Calculations on a Cl atom occupying an O lattice site (Cl_O) in Zr3O3N2 (space group Cmcm) (8f position, fractional coordinates 0, 0.04, 0.12, synthesis conditions most favouring the defect) with r²SCAN with HSE06 band edges yield a defect formation energy ΔHD,q (q = +1, EF = EV) of -1.11 eV, a defect formation energy ΔHD,q (q = 0, EF = EV) of 2.32 eV and a defect formation energy ΔHD,q (q = -1, EF = EV) of 6.00 eV.
With r²SCAN with HSE06 band edges, we obtain for a H interstitial defect (H_i) in Zn2MgO3 (space group Imm2) (growth conditions giving the lowest defect formation energy) a defect formation energy ΔHD,q (q = +1, EF = EV) of -0.89 eV, a defect formation energy ΔHD,q (q = 0, EF = EV) of 2.25 eV and a defect formation energy ΔHD,q (q = -1, EF = EV) of 5.71 eV.
Calculations on a Sb atom occupying a Bi lattice site (Sb_Bi) in Bi4Ni4Hf3 (space group I-42m) (4e (0, 0, 0.27), under optimal growth conditions for forming this defect) with r²SCAN with HSE06 band edges yield a defect formation energy ΔHD,q (q = 0, EF = EV) of -0.06 eV.
Calculations on a F atom occupying a Br lattice site (F_Br) in ZnBr2 (space group I4_1/acd) (16d site (0, 0.25, 0.0), growth conditions most favorable to the defect) with r²SCAN+rVV10 with HSE06 band edges yield a defect formation energy ΔHD,q (q = 0, EF = EV) of 0.44 eV, a defect formation energy ΔHD,q (q = -1, EF = EV) of 5.50 eV and a defect formation energy ΔHD,q (q = -2, EF = EV) of 8.99 eV.
With r²SCAN with HSE06 band edges, we obtain for a H interstitial defect (H_i) in rhombohedral AlF3 (growth conditions giving the lowest defect formation energy) a defect formation energy ΔHD,q (q = +1, EF = EV) of -3.18 eV, a defect formation energy ΔHD,q (q = 0, EF = EV) of 3.45 eV and a defect formation energy ΔHD,q (q = -1, EF = EV) of 11.48 eV.
Calculations on a P atom occupying a Si lattice site (P_Si) in La5Li5Si4N12 (space group P-4b2) (growth conditions giving the lowest defect formation energy) with r²SCAN with HSE06 band edges yield a defect formation energy ΔHD,q (q = +1, EF = EV) of -2.29 eV, a defect formation energy ΔHD,q (q = 0, EF = EV) of 1.19 eV and a defect formation energy ΔHD,q (q = -1, EF = EV) of 5.13 eV.
With r²SCAN+rVV10 with HSE06 band edges, we obtain for a Li atom occupying a Mg lattice site (Li_Mg) in Sn2BeMgAs4 (space group I-4) (growth conditions giving the lowest defect formation energy) (remark: further charges may be stable) a defect formation energy ΔHD,q (q = 0, EF = EV) of 0.95 eV and a defect formation energy ΔHD,q (q = -1, EF = EV) of 1.01 eV.
Calculations on Sb on Sn's site in Cu2SnS3 (space group Cc) (in the growth that favours it most) with r²SCAN with HSE06 band edges (remark: further charges may be stable) yield a defect formation energy ΔHD,q (q = -1, EF = EV) of 1.44 eV.